compound; space group; theory; Ti 3d partial density of states at the Fermi level per eV per Ti atom; Ni 3d partial density of states at the Fermi level per eV per Ni atom; Ge 4s partial density of states at the Fermi level per eV per Ge atom; Ge 4p partial density of states at the Fermi level per eV per Ge atom
TiNiGe; Pnma; DFT (r2SCAN); 0.22; 0.095; 0.001; 0.025